Simulation summary

| crystal | symmetry | case | functional | result | expt. |
|---|---|---|---|---|---|
| η-MgZn2 | P63/mmc | - | DFT (r2SCAN) | specific heat c at T = 300 K 0.478 J/g·K; electronic contribution to the heat capacity 0.3 J/(mol K) | - |
| Cs4ZrO4 | P21/c | - | r2SCAN+rVV10 | lattice vibrational entropy at 50 K 70.2 J/(mol K); lattice vibrational entropy at 100 K 153.9 J/(mol K); lattice vibrational entropy at 200 K 268.2 J/(mol K); lattice vibrational entropy at 298 K 344.7 J/(mol K); lattice vibrational entropy at 600 K 492.3 J/(mol K); lattice vibrational entropy at 1000 K 603.9 J/(mol K) | - |
| NaSr$_{4}$Sb$_{3}$O$_{12}$ | P2$_{1}$/c | - | DFT (r2SCAN) | lattice vibrational entropy at 50 K 32 J/(mol K); lattice vibrational entropy at 100 K 122 J/(mol K); lattice vibrational entropy at 200 K 302 J/(mol K); lattice vibrational entropy at 298 K 450 J/(mol K); lattice vibrational entropy at 600 K 756 J/(mol K); lattice vibrational entropy at 1000 K 1000 J/(mol K) | - |
| ordered Zr$_{1.5}$Ti$_{0.5}$N | Amm2 | - | PBEsol+DMFT | γ 4.101 mJ/(mol K²) | - |
| Ta$_{4}$NiSi | P4/mcc | - | DFT (r2SCAN) | convex hull distance ΔE$_{hull}$ 53 meV/atom; cohesive energy 7.30 eV per atom; electronic DOS g(E$_{F}$) 0.69 per eV per atom; unrenormalized Sommerfeld coefficient γ$_{0}$ 9.78 mJ/(mol K²); crystallographic density D$_{x}$ 14.23 g/cc; spin-orbit-corrected formation energy per atom -0.453 eV per atom | - |
| WRh$_{4}$Pt$_{7}$ | P-1 | - | DFT (r2SCAN) | convex hull distance ΔE$_{hull}$ 54 meV/atom; cohesive energy 5.92 eV per atom; electronic DOS g(E$_{F}$) 1.23 per eV per atom; unrenormalized Sommerfeld coefficient γ$_{0}$ 34.8 mJ/(mol K²); crystallographic density D$_{x}$ 18.39 g/cc; spin-orbit-corrected formation energy per atom -0.126 eV per atom | - |
| LaAuZnGa2 | I-4m2 | - | DFT (r2SCAN) | convex hull distance ΔE$_{hull}$ 10 meV/atom; cohesive energy 3.57 eV per atom; electronic DOS g(E$_{F}$) 0.34 per eV per atom; unrenormalized Sommerfeld coefficient γ$_{0}$ 4.00 mJ/(mol K²); crystallographic density D$_{x}$ 8.91 g/cc; spin-orbit-corrected formation energy per atom -0.684 eV per atom | - |
| NbMo$_{3}$B$_{4}$ | Amm2 | - | DFT (r2SCAN) | convex hull distance ΔE$_{hull}$ 7 meV/atom; cohesive energy 6.61 eV per atom; electronic DOS g(E$_{F}$) 0.38 per eV per atom; unrenormalized Sommerfeld coefficient γ$_{0}$ 7.20 mJ/(mol K²); crystallographic density D$_{x}$ 8.34 g/cc | - |
| Mn$_{2}$FePt$_{9}$ | P4/mmm | - | DFT (r2SCAN) | convex hull distance ΔE$_{hull}$ 0.0 meV/atom; cohesive energy 5.64 eV per atom; electronic DOS g(E$_{F}$) 0.67 per eV per atom; unrenormalized Sommerfeld coefficient γ$_{0}$ 19.0 mJ/(mol K²); crystallographic density D$_{x}$ 17.89 g/cc; spin-orbit-corrected formation energy per atom -0.429 eV per atom | - |
| VW$_{2}$S$_{6}$ | Cm | - | PBEsol+DMFT | γ 11.781 mJ/(mol K²) | - |
| Mg2PN3 | Cmc21 | - | DFT (PBEsol) | mean linear expansion coefficient α at 300 K 4.894 ppm/°C; Grüneisen parameter at 300 K 0.920; heat capacity at constant pressure (300 K) 96.36 J/(mol K); S at 298.15 K 74.46 J/(mol K) | - |
| AlB2 | P6/mmm | - | DFT (PBEsol) | mean linear expansion coefficient α at 300 K 8.995 ppm/°C; Grüneisen parameter at 300 K 1.623; heat capacity at constant pressure (300 K) 48.42 J/(mol K); S at 298.15 K 36.09 J/(mol K) | heat capacity 43.64 J/(mol K) (298.15 K), standard entropy 34.73 J/(mol K) (298.15 K) |
| Na$_{2}$PbBiBr$_{8}$ | P2/m | - | r2SCAN+rVV10 | convex hull distance ΔE$_{hull}$ 77 meV/atom; cohesive energy 2.71 eV per atom; electronic DOS g(E$_{F}$) 0.28 per eV per atom; unrenormalized Sommerfeld coefficient γ$_{0}$ 8.0 mJ/(mol K²); crystallographic density D$_{x}$ 4.72 g/cc; spin-orbit-corrected formation energy per atom -1.010 eV per atom | - |
| CaO$_{2}$ | Immm | - | DFT (PBEsol) | minimum optical phonon frequency ω$_{min}$ at the Γ point (imaginary modes negative) 222.8 1/cm; mean linear expansion coefficient α at 300 K 13.04 ppm/°C; Grüneisen parameter at 300 K 1.448; heat capacity at constant pressure (300 K) 61.65 J/(mol K); S at 298.15 K 62.52 J/(mol K) | - |
| BaRhZn2Ge | P4/mmm | - | DFT (r2SCAN) | convex hull distance ΔE$_{hull}$ 130 meV/atom; cohesive energy 3.30 eV per atom; electronic DOS g(E$_{F}$) 0.60 per eV per atom; unrenormalized Sommerfeld coefficient γ$_{0}$ 7.05 mJ/(mol K²); crystallographic density D$_{x}$ 6.53 g/cc | - |
| MgZn3 | P63/mmc | - | DFT (r2SCAN) | convex hull distance ΔE$_{hull}$ 69 meV/atom; cohesive energy 1.59 eV per atom; electronic DOS g(E$_{F}$) 0.23 per eV per atom; unrenormalized Sommerfeld coefficient γ$_{0}$ 2.20 mJ/(mol K²); crystallographic density D$_{x}$ 5.87 g/cc | - |
| La$_{2}$Rh$_{4}$ZnAs$_{3}$ | P-4m2 | - | DFT (r2SCAN) | convex hull distance ΔE$_{hull}$ 27 meV/atom; cohesive energy 4.97 eV per atom; electronic DOS g(E$_{F}$) 0.53 per eV per atom; unrenormalized Sommerfeld coefficient γ$_{0}$ 12.4 mJ/(mol K²); crystallographic density D$_{x}$ 8.85 g/cc | - |
| La6MoO12 | R-3 | - | r2SCAN, quasi-harmonic to first order, at constant pressure, with the electrons' part, if any | r2SCAN isobaric heat capacity at 300 K 403 J/(mol K) | - |
| Hf$_{3}$CBi | Cmcm | - | DFT (r2SCAN) | convex hull distance ΔE$_{hull}$ 0.0 meV/atom; cohesive energy 6.38 eV per atom; electronic DOS g(E$_{F}$) 0.41 per eV per atom; unrenormalized Sommerfeld coefficient γ$_{0}$ 4.75 mJ/(mol K²); crystallographic density D$_{x}$ 13.35 g/cc; spin-orbit-corrected formation energy per atom -0.572 eV per atom | - |
| In | P4132 | - | DFT (r2SCAN) | cohesive energy 2.38 eV per atom; electronic DOS g(E$_{F}$) 0.40 per eV per atom; unrenormalized Sommerfeld coefficient γ$_{0}$ 0.94 mJ/(mol K²); crystallographic density D$_{x}$ 7.04 g/cc | In (A6, I4/mmm): density 7.31 g/cm³ (298 K); In (I4/mmm): cohesive energy 2.52 eV per atom (0 K), Sommerfeld coefficient 1.672 mJ/(mol K²) |
| CdSnSbAs | R3m | - | r2SCAN+rVV10 | convex hull distance ΔE$_{hull}$ 22 meV/atom; cohesive energy 2.76 eV per atom; electronic DOS g(E$_{F}$) 0.018 per eV per atom; unrenormalized Sommerfeld coefficient γ$_{0}$ 0.16 mJ/(mol K²); crystallographic density D$_{x}$ 5.71 g/cc; spin-orbit-corrected formation energy per atom -0.095 eV per atom | - |
| HfMoS$_{3}$Te | P3m1 | +0.8% biaxial strain in the (0001) plane | PBEsol+DMFT | γ 5.046 mJ/(mol K²) | - |
| La$_{4}$MnSn$_{8}$ | Pmm2 | - | DFT (r2SCAN) | convex hull distance ΔE$_{hull}$ 28 meV/atom; cohesive energy 4.13 eV per atom; electronic DOS g(E$_{F}$) 0.40 per eV per atom; unrenormalized Sommerfeld coefficient γ$_{0}$ 12.1 mJ/(mol K²); crystallographic density D$_{x}$ 6.90 g/cc; spin-orbit-corrected formation energy per atom -0.673 eV per atom | - |
| Pt$_{9}$AgGa$_{2}$ | P4/mmm | - | DFT (r2SCAN) | convex hull distance ΔE$_{hull}$ 51 meV/atom; cohesive energy 5.26 eV per atom; electronic DOS g(E$_{F}$) 0.94 per eV per atom; unrenormalized Sommerfeld coefficient γ$_{0}$ 26.5 mJ/(mol K²); crystallographic density D$_{x}$ 18.26 g/cc; spin-orbit-corrected formation energy per atom -0.256 eV per atom | - |